Formula, Space group, Method, Result
1L-WTeSe/1L-HfS2, -, r²SCAN+rVV10, binding energy E_b 15.80 meV Å⁻²; interlayer separation 3.396 Å; interfacial dipole shift -0.084 eV
Cs2AlTi2BO8, "Pna21, No. 33", G0W0 from r²SCAN (with r²SCAN's spin-orbit coupling added), theoretical minimum direct band gap (G0W0+SOC) 6.91 eV; lowest direct bandgap relative to the fundamental bandgap (one-shot GW with spin-orbit interaction) 0.00 eV
ZrRuRhIn, "F-43m, No. 216", DFT-r2SCAN, reflection dip wavelength λ_dip 520 nm; dip reflectance 41 %
Y3WAl3Ge2, "P-62m, No. 189", DFT-r2SCAN, total DOS at the Fermi energy calculated with SOC 0.32 per eV per atom
SbTaO4, "Cmc21, No. 36", DFT-PBEsol, static k value 36
SrPd2Sn2, "P21/m, No. 11", DFT-r2SCAN, principal component of the electric field gradient at the strontium site 1.22 ×10²¹ V/m²; η_Q(Sr) 0.31; Sr quadrupolar coupling constant C_Q (absolute value) 9.02 MHz; highest nuclear quadrupole resonance frequency of strontium 1.49 MHz
Ge2PtS6, "C2/m, No. 12", DFT-HSE06, theoretical band-gap energy 1.9 eV
CaZn(SO4)2, "P-3, No. 147", DFT-r2SCAN, m_h (∥ ab) 3.3 m0; effective hole mass along the crystallographic c axis 2.9 m0